Simulation summary

Calculations on Ni2Se (space group Cmcm) with r2SCAN yield an rms group velocity of electrons at the Fermi energy of 3.16 10⁵ m/s, an ωp,a of 3.74 eV, a b-axis plasma energy ħω_p of 1.65 eV and a ħω_p,c of 4.07 eV.

Calculations on Li5NCl2 (space group R-3m) with r2SCAN yield a mean atoms-in-molecules (AIM) charge on Li of 0.87 e, a mean atoms-in-molecules (AIM) charge on N of -2.49 e and a mean atoms-in-molecules (AIM) charge on Cl of -0.94 e.

Calculations on Ti8Fe2ZnCd (space group I4/mmm) (+0.75% uniaxial strain along [001]) with PET-OMat-S (machine-learned potential) yield a frequency of the lowest Γ-point optical mode (negative values denote imaginary frequencies) of 98.27 cm-1.

With HSE06 with spin–orbit coupling, we obtain for p-type carriers in Ag2CdSnSeS3 (space group Cm, No. 8) a Seebeck coefficient (1e+18 cm⁻³ doping, 300 K) of 496 μV/K, a Seebeck coefficient (1e+19 cm⁻³ doping, 300 K) of 302 μV/K, a Seebeck coefficient (1e+20 cm⁻³ doping, 300 K) of 142 μV/K and a Seebeck coefficient (1e+21 cm⁻³ doping, 300 K) of 74 μV/K.

With r2SCAN, we obtain for SrPd4Ga6 (space group P-6m2) an enthalpy of formation of -0.61 eV atom⁻¹.

With the RPA on formation and cohesion (on r²SCAN's orbitals), we obtain for Sr2ScO3Cl (space group C2/m, No. 12) a cohesive energy E_coh from ACFDT-RPA of 5.50 eV atom⁻¹ and a compound formation energy from RPA total energies of -3.28 eV atom⁻¹.

Calculations on a Ba-on-Mg antisite (Ba_Mg) in BaMg2Bi2 (space group P-3m1, No. 164) (in the growth environment that most promotes this defect) with r²SCAN+rVV10 with HSE06 band edges yield a charge-state 0 formation energy (EF at the VB maximum) of 1.50 eV.

With r2SCAN, we obtain for Y5Ni2Bi (space group I4/mcm, No. 140) a mean atoms-in-molecules (AIM) charge on Y of 1.29 e, a mean atoms-in-molecules (AIM) charge on Ni of -2.17 e and a mean atoms-in-molecules (AIM) charge on Bi of -2.11 e.

Calculations on Hf3SiO8 (space group I-42m, No. 121) with r2SCAN (remark: has imaginary modes) yield a maximum imaginary frequency in the phonon spectrum (given as negative) of -18 cm-1, a maximum phonon frequency of 929 cm-1 and a frequency of the highest longitudinal optical (LO) mode at the Γ point of 929 cm-1.

With r²SCAN+rVV10, we obtain for Na2PuCdSb2 (space group Pmc2_1, No. 26) a magnitude of the Pu spin magnetic moment with spin-orbit coupling of 5.16 μB and a total spin mag. moment incl. SO coupling of 5.74 μB per formula unit.

Calculations on Mg14AlSb (space group P-6m2, No. 187) with r2SCAN yield an unscreened plasma energy of the conduction electrons of 4.72 eV, a minimum Drude plasma frequency over polarization directions of 4.47 eV, an energy of the lowest plasmon mode of 11.74 eV, a LSPR quality factor −ε′/ε″ (λ = 633 nm) of 1.7, a solar absorptance of an opaque sample of 16 % and a visible transmittance T_vis at a film thickness of 10 nm of 18 %.

Calculations on Bi-site Mg (Mg_Bi) in Fr2AgBiCl6 (space group Fm-3m, No. 225) (sublattice concentration 1/4) with r²SCAN+SOC (remark: doubtful: a reported test of magnetic order or of stability may not show what is said of it) yield an energy of substitution of -2.23 eV.